First-principles data

At the r2SCAN level, AuPt2Zn (I-4m2) shows a volume of the conventional unit cell (Z = 2) of 123.5 Å³ and a volume per atom of 15.44 Å³. According to r2SCAN, AgMgInF6 (P42nm) has a unit cell volume of 249.5 Å³ and a number of atoms in the cell of 18. According to r2SCAN+rVV10, O (P42/mnm) has a unit-cell volume of 59.56 Å³ and a number of atoms in the cell of 4. According to r2SCAN, AgBa2O3 (Immm) has a volume of the unit cell (12 atoms) of 218.2 Å³. At the PBEsol level, Co2PdPtNi8 (C2/m) shows a unit cell volume of 269.3 Å³ and a number of atoms in the cell of 24. At the r2SCAN level, CaPd3Cu8 (P3m1) shows a conventional cell volume of 161.8 Å³ and a number of formula units Z of 1. According to BLYP, MgHfIrZn (F-43m) has a volume of the unit cell of 274.6 Å³ and a number of formula units Z of 4. At the LDA level, CaZn2N2 (P-3m1) shows a unit-cell volume of 58.15 Å³ and a number of atoms in the cell of 5. At the r2SCAN level, TlO4Br (Pnma) shows a unit-cell volume of 424.1 Å³, a number of formula units Z of 4 and a volume per atom of 17.67 Å³. According to r2SCAN+U, MgCr4O8 (R-3m) has a unit cell volume (hexagonal axes, Z = 6) of 861.1 Å³. At the HSE06+D3 level, Na2ZnGe2S6 (Cc) shows a cell volume of 964.5 Å³ and a number of atoms in the cell of 44. According to HSE06, Sc3Cu3SeS5 (P31m) has a unit cell volume of 226.8 Å³ and a number of atoms in the cell of 12. At the LDA level, Hf3BPb (Pm-3m) shows a unit cell volume (Z = 1) of 92.13 Å³. At the AM05 level, Hf2ZrIr6Pt3 (C2/m) shows a volume of the unit cell of 364.4 Å³ and a number of formula units Z of 2. At the r2SCAN level, Ca2Pt4Zn3Ge (P-4m2) shows a cell volume V (Z = 1) of 185.2 Å³. According to r2SCAN, GaAl2As3 (Imm2) has a cell volume of 274.2 Å³ and a number of atoms in the cell of 12. At the r2SCAN level, FeCo5Ge2 (I4/mmm) (remark: doubtful) shows a conventional cell volume of 188.1 Å³ and a number of atoms in the cell of 16. According to r2SCAN+U, Ba4YPu3O12 (P-1) has a cell volume of 333.2 Å³ and a number of atoms in the cell of 20. At the r2SCAN level, Lu5Re2O12 (C2/m) shows a cell volume (38 atoms) of 474.2 Å³. According to r2SCAN+rVV10, ZrSe2S (P21/m) has a unit cell volume (8 atoms) of 182.0 Å³. According to MS2, M-type hexaferrite BaFe12O19 has a cell volume V of 593.9 Å³ and a number of atoms in the cell of 64. According to r2SCAN, Sc2ReSi2 (Immm) has a unit cell volume of 170.9 Å³ and a number of atoms in the cell of 10. At the PBEsol level, Sc2YAlO6 (R-3) shows a cell volume V (hexagonal axes) of 350.3 Å³, a number of formula units Z of 3 and a volume per atom of 11.68 Å³. At the PBEsol level, LaRuGaN (P4/nmm) shows a volume of the conventional unit cell of 133.6 Å³ and a number of formula units Z of 2.